DFT results

r2SCAN+U run on RbFeF4 (rubidium tetrafluoroferrate(III)) [Pbcm, orthorhombic] finished: distance to the convex hull = 0.0 meV per atom, density = 3.93 g/cm³
r2SCAN run on pyrochlore cadmium pyroantimonate finished: distance to the convex hull = 0.0 meV per atom, cohesive energy per atom = 4.01 eV per atom, density = 7.06 g/cm³, formation energy E_f calculated with spin–orbit coupling (SOC) = -1.538 eV per atom
r2SCAN+U run on Mg6NiCrO8 [P4/mmm] finished: distance to the convex hull = 111 meV per atom, density = 4.23 g/cm³
r2SCAN run on TbSF [P4/nmm] (remark: 4f levels left out) finished: distance to the convex hull = 0.0 meV per atom, density = 7.12 g/cm³; vs experimental value: density 7.04 g/cm³ (tetragonal PbFCl type, X-ray density)
r2SCAN+U run on Ag1 F6 Li1 Pu1 [P-31c, trigonal] finished: distance to the convex hull = 88 meV per atom, density = 5.86 g/cm³
r2SCAN+rVV10 run on ordered Hg0.75Cd0.25S [I-42m, tetragonal] finished: distance to the convex hull = 35 meV per atom, cohesive energy per atom = 2.33 eV per atom, density = 6.87 g/cm³, formation energy E_f calculated with spin–orbit coupling (SOC) = -0.351 eV per atom
r2SCAN+rVV10 run on Cl1 Ga1 Hg1 Se1 [P3m1, trigonal] finished: distance to the convex hull = 71 meV per atom, cohesive energy per atom = 2.65 eV per atom, density = 5.76 g/cm³, formation energy E_f calculated with spin–orbit coupling (SOC) = -0.685 eV per atom
r2SCAN+rVV10 run on C10H10N8O6S [C2/c, monoclinic] finished: distance to the convex hull = 171 meV per atom, cohesive energy per atom = 4.93 eV per atom, density = 1.92 g/cm³
r2SCAN+rVV10 run on RbSrErBr6 [P-31c] (remark: 4f levels left out) finished: distance to the convex hull = 33 meV per atom, density = 3.94 g/cm³
r2SCAN run on Rb2KRhF6 [I4/m] finished: distance to the convex hull = 0.0 meV per atom, cohesive energy per atom = 3.94 eV per atom, density = 4.04 g/cm³; vs experimental value: Rb2KRhF6 (elpasolite, Fm-3m): density 4.01 g/cm³ (powder)
r2SCAN run on LiCdBO3 [P-6] finished: distance to the convex hull = 0.0 meV per atom, cohesive energy per atom = 5.04 eV per atom, density = 4.56 g/cm³; vs experimental value: density 4.5 g/cm³ (hexagonal, single crystal)
r2SCAN run on F1 K1 Mo2 O6 [C2/c, monoclinic] finished: distance to the convex hull = 19 meV per atom, cohesive energy per atom = 5.27 eV per atom, density = 4.18 g/cm³
r2SCAN+rVV10 run on Bi1 Cu1 P2 Se6 [P-31c, trigonal] finished: distance to the convex hull = 18 meV per atom, cohesive energy per atom = 3.21 eV per atom, density = 5.45 g/cm³, formation energy E_f calculated with spin–orbit coupling (SOC) = -0.183 eV per atom
r2SCAN+rVV10 run on Cs2 K1 Li1 Se2 [Ibam, orthorhombic] finished: distance to the convex hull = 45 meV per atom, cohesive energy per atom = 2.91 eV per atom, density = 3.87 g/cm³
r2SCAN+rVV10 run on As2 C1 O5 [P1, triclinic] finished: distance to the convex hull = 57 meV per atom, cohesive energy per atom = 4.78 eV per atom, density = 3.60 g/cm³
r2SCAN run on RbK2CuF6 [P21/c] finished: distance to the convex hull = 27 meV per atom, cohesive energy per atom = 3.71 eV per atom, density = 3.36 g/cm³